First-principles data

According to r2SCAN meta-GGA, NaLi3Cu4O4 (Imm2) has a unit cell volume of 297.4 Å³ and a number of formula units Z of 2.